First-principles data

We ran r2SCAN+rVV10 on LiPb$_{2}$InSe$_{4}$ (lithium lead indium selenide) (space group C2/m, no. 12) and found that its cell volume V is 405.0 Å³ and its number of atoms in the cell is 16.
We ran r²SCAN on SrMg$_{2}$Ge (strontium magnesium germanide) (space group P4/nmm, no. 129) and found that its cell volume V (80 atoms) is 2026 Å³.
We ran r²SCAN on BaNiGe (barium nickel germanide) (space group Pnma, no. 62) and found that its cell volume V (12 atoms) is 302.5 Å³.
When AgScS$_{2}$ (silver scandium sulfide) (space group P3m1, no. 156) is calculated with OFR2, the cell volume V (Z = 1) is 81.50 Å³.
We ran HSE06 on Li$_{2}$TiGeO$_{5}$ (space group P4/nmm, no. 129) and found that its cell volume V is 193.7 Å³ and its number of atoms in the cell is 18.
We ran r²SCAN on europium perchlorate (space group P6$_{3}$/m, no. 176) and found that its cell volume V is 435.2 Å³ and its number of atoms in the cell is 32.
When RbBa$_{2}$P$_{5}$O$_{15}$ (space group Pc, no. 7) is calculated with rVV10, the cell volume V is 697.4 Å³ and the number of formula units Z is 2.
When intermetallic HfSn (space group P2$_{1}$3, no. 198) is calculated with PBEsol, the cell volume V is 175.3 Å³ and the number of atoms in the cell is 8.
When TiWCu (space group I4mm) is calculated with HSE06, the cell volume V (6 atoms) is 87.77 Å³.
We ran PBEsol on YBe2F7 (space group Pa-3) and found that its cell volume V is 667.6 Å³ and its number of atoms in the cell is 40.
We ran PBEsol on Li$_{2}$PbGeS$_{4}$ (space group I$\bar{4}$2m, no. 121) and found that its cell volume V (16 atoms) is 323.7 Å³.
When KTiI$_{3}$ (potassium titanium iodide) (space group P1, no. 1) is calculated with r2SCAN+U+rVV10, the cell volume V (30 atoms) is 1150 Å³.
When Mn$_{2}$Co$_{3}$Si (manganese cobalt silicide) (space group Cmmm, no. 65) is calculated with r²SCAN, the cell volume V (Z = 4) is 267.6 Å³ and the volume per atom is 11.15 Å³.
We ran r²SCAN on Hg$_{5}$Se$_{2}$Te$_{3}$ (space group R3m, no. 160) and found that its cell volume V (hexagonal axes) is 992.2 Å³ and its number of formula units Z is 3.
We ran PBEsol on Ti5Mg2 (space group C2/m) and found that its cell volume V (Z = 2) is 246.0 Å³.
We ran r²SCAN on Ni2TiIrO6 (space group R3) and found that its cell volume V (hexagonal axes, 30 atoms) is 301.5 Å³.
When Ba$_{2}$Zn$_{2}$As$_{2}$O (space group I4/mmm, no. 139) is calculated with PBEsol, the cell volume V (Z = 2) is 317.6 Å³.
When GaAl$_{4}$P$_{4}$As (space group I$\bar{4}$, no. 82) is calculated with MACE-MPA-0 (machine-learned potential), the cell volume V is 424.2 Å³, the number of atoms in the cell is 20 and the volume per atom is 21.21 Å³.
When intermetallic Fe$_{4}$Co$_{3}$Ni (space group P4/mmm, no. 123) is calculated with EAM (force field), the cell volume V (Z = 1) is 91.27 Å³.
When Ge2ZrTiO8 (space group Imm2) is calculated with CHGNet 0.3.0 (machine-learned potential), the cell volume V (24 atoms) is 261.8 Å³ and the volume per atom is 10.91 Å³.
When ZnNiTe$_{2}$ (zinc nickel telluride) (space group P$\bar{3}$m1, no. 164) is calculated with PBE, the cell volume V is 86.00 Å³ and the number of formula units Z is 1.
We ran PET-OMat-S (machine-learned potential) on intermetallic RuNiPtAl (space group F$\bar{4}$3m, no. 216) and found that its cell volume V is 220.8 Å³ and its number of formula units Z is 4.
We ran LDA on Y$_{2}$ScInN$_{4}$ (yttrium scandium indium nitride) (space group P4mm, no. 99) and found that its cell volume V is 103.0 Å³ and its number of formula units Z is 1.
When intermetallic Ta$_{5}$Mo$_{4}$Mn (space group P4/mmm, no. 123) is calculated with r²SCAN, the cell volume V (10 atoms) is 161.8 Å³ and the volume per atom is 16.18 Å³.
When intermetallic CuSn$_{4}$ (space group Ccce, no. 68) is calculated with MACE-MPA-0 (machine-learned potential), the cell volume V is 492.9 Å³, the number of formula units Z is 4 and the volume per atom is 24.64 Å³.
When SnTiNb2S8 (space group C2) is calculated with rVV10, the cell volume V (24 atoms) is 514.4 Å³.
We ran r²SCAN on tetragonal erbium disilicide (remark: doubtful: it relaxed to a cell whose proportions differ from the given one's by over 8%) and found that its cell volume V (Z = 4) is 230.3 Å³ and its volume per atom is 19.19 Å³.
When Ca$_{8}$BiSbTe$_{4}$Br$_{2}$ (space group C222, no. 21) is calculated with PET-OMat-S (machine-learned potential), the cell volume V (Z = 2) is 1039 Å³.
We ran PBEsol on MgPb$_{3}$S$_{4}$ (magnesium lead sulfide) (space group R$\bar{3}$m, no. 166) and found that its cell volume V (hexagonal axes) is 567.2 Å³ and its number of atoms in the cell is 24.
We ran PET-OMat-S (machine-learned potential) on Ga$_{5}$AlSb$_{6}$ (gallium aluminum antimonide) (space group C222, no. 21) and found that its cell volume V is 721.3 Å³, its number of formula units Z is 2 and its volume per atom is 30.05 Å³.
When ordered Mg$_{0.25}$Cd$_{0.75}$Te (space group I$\bar{4}$2m, no. 121) is calculated with LDA, the cell volume V is 519.3 Å³, the number of atoms in the cell is 16 and the volume per atom is 32.46 Å³.
We ran PBE on intermetallic AlV$_{2}$Re (space group Fm$\bar{3}$m, no. 225) and found that its cell volume V (Z = 4) is 224.0 Å³.